First-principles data

Al2SbAs (I-42d), (211) surface by r2SCAN+rVV10 → surface formation energy 0.94 J m-2